tetragonal PtNdSi (space group I4_1md) by DFT (r2SCAN) => unscreened plasma frequency 3.57 eV, RMS Fermi velocity 3.90 ×10⁵ m/s, ρ_0λ product 16.8 ×10⁻¹⁶ Ω m², minimum plasma frequency 3.39 eV, maximum plasma energy ħω_p 3.66 eV, figure of merit ρλ along the optimal transport axis 15.5 ×10⁻¹⁶ Ω m²
tetragonal Sn4Au3PtLa2 (space group P-4m2) by DFT (r2SCAN) => unscreened plasma frequency 4.43 eV, RMS Fermi velocity 6.55 ×10⁵ m/s, ρ_0λ product 17.7 ×10⁻¹⁶ Ω m², minimum plasma frequency 3.37 eV, maximum plasma energy ħω_p 4.88 eV, figure of merit ρλ along the optimal transport axis 14.7 ×10⁻¹⁶ Ω m²
tetragonal Fe2VTa (space group P4/mmm) by DFT (r2SCAN) => unscreened plasma frequency 4.77 eV, RMS Fermi velocity 3.72 ×10⁵ m/s, ρ_0λ product 8.87 ×10⁻¹⁶ Ω m², minimum plasma frequency 4.31 eV, maximum plasma energy ħω_p 4.98 eV, figure of merit ρλ along the optimal transport axis 8.14 ×10⁻¹⁶ Ω m²
rhombohedral AlZn2PdY4 (space group R-3m) by DFT (r2SCAN) => unscreened plasma frequency 3.45 eV, RMS Fermi velocity 4.34 ×10⁵ m/s, ρ_0λ product 19.2 ×10⁻¹⁶ Ω m², minimum plasma frequency 3.33 eV, maximum plasma energy ħω_p 3.51 eV, figure of merit ρλ along the optimal transport axis 18.2 ×10⁻¹⁶ Ω m²
tetragonal Ni15Fe4Hf (space group P4/mmm) by DFT (r2SCAN) => unscreened plasma frequency 3.86 eV, RMS Fermi velocity 3.35 ×10⁵ m/s, ρ_0λ product 15.9 ×10⁻¹⁶ Ω m², minimum plasma frequency 2.76 eV, maximum plasma energy ħω_p 4.30 eV, figure of merit ρλ along the optimal transport axis 12.6 ×10⁻¹⁶ Ω m²
orthorhombic Pt2FeZr5 (space group Pbam) by DFT (r2SCAN) => unscreened plasma frequency 2.62 eV, RMS Fermi velocity 2.31 ×10⁵ m/s, ρ_0λ product 18.1 ×10⁻¹⁶ Ω m², minimum plasma frequency 2.33 eV, maximum plasma energy ħω_p 3.07 eV, figure of merit ρλ along the optimal transport axis 14.0 ×10⁻¹⁶ Ω m²
orthorhombic SnPd3Y4 (space group Pmm2) by DFT (r2SCAN) => unscreened plasma frequency 3.29 eV, RMS Fermi velocity 3.64 ×10⁵ m/s, ρ_0λ product 18.5 ×10⁻¹⁶ Ω m², minimum plasma frequency 1.83 eV, maximum plasma energy ħω_p 4.06 eV, figure of merit ρλ along the optimal transport axis 12.0 ×10⁻¹⁶ Ω m²
tetragonal Pd2Ge (space group P4/nmm) by DFT (r2SCAN) => unscreened plasma frequency 3.27 eV, RMS Fermi velocity 5.74 ×10⁵ m/s, ρ_0λ product 30.2 ×10⁻¹⁶ Ω m², minimum plasma frequency 2.83 eV, maximum plasma energy ħω_p 3.47 eV, figure of merit ρλ along the optimal transport axis 26.0 ×10⁻¹⁶ Ω m²
monoclinic AuPdV (space group C2/c) by DFT (r2SCAN) => unscreened plasma frequency 2.20 eV, RMS Fermi velocity 2.38 ×10⁵ m/s, ρ_0λ product 26.3 ×10⁻¹⁶ Ω m², minimum plasma frequency 1.94 eV, maximum plasma energy ħω_p 2.63 eV, figure of merit ρλ along the optimal transport axis 19.3 ×10⁻¹⁶ Ω m²
hexagonal SnSc3Li3Ge2 (space group P-62m) by DFT (r2SCAN) => unscreened plasma frequency 1.62 eV, RMS Fermi velocity 4.02 ×10⁵ m/s, ρ_0λ product 78.3 ×10⁻¹⁶ Ω m², minimum plasma frequency 1.46 eV, maximum plasma energy ħω_p 1.90 eV, figure of merit ρλ along the optimal transport axis 57.3 ×10⁻¹⁶ Ω m²
TiN (space group R3m) by DFT (r2SCAN) => unscreened plasma frequency 1.81 eV, RMS Fermi velocity 2.59 ×10⁵ m/s, ρ_0λ product 41.2 ×10⁻¹⁶ Ω m², minimum plasma frequency 1.60 eV, maximum plasma energy ħω_p 1.90 eV, figure of merit ρλ along the optimal transport axis 36.6 ×10⁻¹⁶ Ω m²; vs observed: TiN (Fm-3m): plasma energy 7 eV
monoclinic In3Ti2Sc4N3 (space group C2/c) by DFT (r2SCAN) => unscreened plasma frequency 3.46 eV, RMS Fermi velocity 4.38 ×10⁵ m/s, ρ_0λ product 20.4 ×10⁻¹⁶ Ω m², minimum plasma frequency 1.26 eV, maximum plasma energy ħω_p 4.16 eV, figure of merit ρλ along the optimal transport axis 14.6 ×10⁻¹⁶ Ω m²
orthorhombic Mo4W3V (space group Pmmm) by DFT (r2SCAN) => unscreened plasma frequency 7.14 eV, RMS Fermi velocity 8.33 ×10⁵ m/s, ρ_0λ product 8.44 ×10⁻¹⁶ Ω m², minimum plasma frequency 7.06 eV, maximum plasma energy ħω_p 7.20 eV, figure of merit ρλ along the optimal transport axis 8.30 ×10⁻¹⁶ Ω m²
orthorhombic OsYB4 (space group Pbam) by DFT (r2SCAN) => unscreened plasma frequency 2.92 eV, RMS Fermi velocity 4.92 ×10⁵ m/s, ρ_0λ product 30.2 ×10⁻¹⁶ Ω m², minimum plasma frequency 2.64 eV, maximum plasma energy ħω_p 3.06 eV, figure of merit ρλ along the optimal transport axis 26.2 ×10⁻¹⁶ Ω m²
orthorhombic Zn3La3Ge2 (space group Cmcm) by DFT (r2SCAN) => unscreened plasma frequency 1.98 eV, RMS Fermi velocity 2.50 ×10⁵ m/s, ρ_0λ product 34.1 ×10⁻¹⁶ Ω m², minimum plasma frequency 1.53 eV, maximum plasma energy ħω_p 2.62 eV, figure of merit ρλ along the optimal transport axis 20.9 ×10⁻¹⁶ Ω m²
tetragonal Ir4RuSc5 (space group P4/mmm) by DFT (r2SCAN) => unscreened plasma frequency 4.38 eV, RMS Fermi velocity 7.73 ×10⁵ m/s, ρ_0λ product 20.7 ×10⁻¹⁶ Ω m², minimum plasma frequency 4.00 eV, maximum plasma energy ħω_p 4.55 eV, figure of merit ρλ along the optimal transport axis 18.8 ×10⁻¹⁶ Ω m²
Mg2Ni3Sn (space group R-3m) by DFT (r2SCAN) => unscreened plasma frequency 4.05 eV, RMS Fermi velocity 4.72 ×10⁵ m/s, ρ_0λ product 15.5 ×10⁻¹⁶ Ω m², minimum plasma frequency 3.06 eV, maximum plasma energy ħω_p 5.52 eV, figure of merit ρλ along the optimal transport axis 9.36 ×10⁻¹⁶ Ω m²
Ti5VC4 (space group C2/m) by DFT (r2SCAN) => unscreened plasma frequency 2.62 eV, RMS Fermi velocity 2.10 ×10⁵ m/s, ρ_0λ product 18.0 ×10⁻¹⁶ Ω m², minimum plasma frequency 2.23 eV, maximum plasma energy ħω_p 2.98 eV, figure of merit ρλ along the optimal transport axis 14.0 ×10⁻¹⁶ Ω m²
rhombohedral ordered Ba0.75Sr0.25Al2 (space group R3m) by DFT (r2SCAN) => unscreened plasma frequency 4.55 eV, RMS Fermi velocity 6.37 ×10⁵ m/s, ρ_0λ product 15.8 ×10⁻¹⁶ Ω m², minimum plasma frequency 4.32 eV, maximum plasma energy ħω_p 4.67 eV, figure of merit ρλ along the optimal transport axis 15.1 ×10⁻¹⁶ Ω m²
hexagonal Al3AuLa3Ge2 (space group P-62m) by DFT (r2SCAN) => unscreened plasma frequency 2.73 eV, RMS Fermi velocity 3.70 ×10⁵ m/s, ρ_0λ product 26.4 ×10⁻¹⁶ Ω m², minimum plasma frequency 2.06 eV, maximum plasma energy ħω_p 3.01 eV, figure of merit ρλ along the optimal transport axis 23.0 ×10⁻¹⁶ Ω m²
tetragonal IrHf4Si (space group P4/mcc) by DFT (r2SCAN) => unscreened plasma frequency 2.55 eV, RMS Fermi velocity 2.04 ×10⁵ m/s, ρ_0λ product 17.5 ×10⁻¹⁶ Ω m², minimum plasma frequency 2.28 eV, maximum plasma energy ħω_p 3.02 eV, figure of merit ρλ along the optimal transport axis 13.7 ×10⁻¹⁶ Ω m²
tetragonal BiRuMg (space group I4/mmm) by DFT (r2SCAN) => unscreened plasma frequency 2.69 eV, RMS Fermi velocity 3.48 ×10⁵ m/s, ρ_0λ product 26.1 ×10⁻¹⁶ Ω m², minimum plasma frequency 2.28 eV, maximum plasma energy ħω_p 2.88 eV, figure of merit ρλ along the optimal transport axis 22.8 ×10⁻¹⁶ Ω m²
cubic AlMnCrW (space group F-43m) by DFT (r2SCAN) => unscreened plasma frequency 2.89 eV, RMS Fermi velocity 2.37 ×10⁵ m/s, ρ_0λ product 15.1 ×10⁻¹⁶ Ω m², spin polarization of the current -93 %
trigonal Au2CaSrGe2 (space group P-3m1) by DFT (r2SCAN) => unscreened plasma frequency 4.25 eV, RMS Fermi velocity 7.21 ×10⁵ m/s, ρ_0λ product 21.3 ×10⁻¹⁶ Ω m², minimum plasma frequency 2.46 eV, maximum plasma energy ħω_p 4.90 eV, figure of merit ρλ along the optimal transport axis 16.7 ×10⁻¹⁶ Ω m²